Computed values

[r²SCAN with HSE06 band edges] TbPO4 [I41/amd], Zr on Tb's site: ZPL (h⁺ capture at q = 0) = 5.13 eV, relaxation energy for hole capture in charge state 0 = 0.90 eV, average phonon energy for hole capture in charge state 0 = 93 meV, lower-bound estimate of the Huang–Rhys parameter S for hole trapping in charge state 0 = 9.7, classical barrier for nonradiative hole capture in charge state 0 = 4.96 eV, peak emission energy E_em for hole capture at charge 0 (if radiative) = 4.23 eV
[DFT-PBEsol] NiZrF6 [Fm-3m], +1.5% biaxial strain in the (001) plane, other dimensions held: max. atomic spin moment m_s = 1.716 Bohr magnetons, energy relative to the unstrained structure = 5.161 meV per atom, mean in-plane stress σ_∥ (positive = tensile) = 3.314 GPa
[DFT (r2SCAN)] CdBaAsF [P4/nmm, No. 129]: mean vibrational wavenumber of the Ba sublattice = 93 1/cm, mean vibrational wavenumber of the Cd sublattice = 95 1/cm, mean vibrational wavenumber of the As sublattice = 137 1/cm, mean vibrational wavenumber of the F sublattice = 217 1/cm
[TM] barium antimonate [P4/mmm, No. 123]: calculated band gap E_g = 0.00 eV